Computed values

orthorhombic GaVO$_4$ (Cmcm)
functional: r2SCAN+rVV10
stabilisation energy of the self-trapped hole relative to the delocalised hole: 0.18 eV
self-trapped hole level depth: 1.00 eV